Pd7Co3 [C2/m] was studied in r2SCAN, where its volume of the conventional unit cell (Z = 2) equals 281.6 Å³ and its volume per atom equals 14.08 Å³.